compound  space group  theory  result
SrH2  Fm-3m  DFT (LDA)  volume of the unit cell (12 atoms) 188.0 Å³
HfAuSiAs  P4/nmm  DFT (PBEsol)  volume of the unit cell 139.7 Å³; number of formula units Z 2
CoFe  Amm2  EAM (force field)  volume of the unit cell 136.3 Å³; number of atoms in the cell 12; volume per atom 11.36 Å³
Mg2ZnO3  P-3m1  DFT (LDA)  volume of the unit cell 54.69 Å³; number of atoms in the cell 6; volume per atom 9.116 Å³
PbMnCl5  C2/c  r²SCAN+U+rVV10  volume of the unit cell (Z = 4) 739.2 Å³
LiAg2Sb  Fm-3m  DFT (LDA)  volume of the unit cell (16 atoms) 281.6 Å³; volume per atom 17.60 Å³
CCl3F3Si  C2/m  rVV10  volume of the unit cell (32 atoms) 645.1 Å³
IrNiSi  P42/mmc  hybrid DFT (HSE06)  volume of the unit cell 80.46 Å³; number of atoms in the cell 6